We ran r²SCAN+U+rVV10 shifted to the HSE06 gap on MnBrF (P2<sub>1</sub>/m, No. 11) and found that its refractive index at long wavelengths is 1.77, its electronic permittivity is 3.14, its refractive index at 589 nm is 1.80, its birefringence at long wavelengths is 0.042, its birefringence at 589 nm is 0.047 and its Abbe number is 36. When MoTaBa<sub>2</sub>O<sub>6</sub> (Fm-3m, No. 225) is calculated with r²SCAN+U, the distance to the next valence band of its spin is 0.43 eV.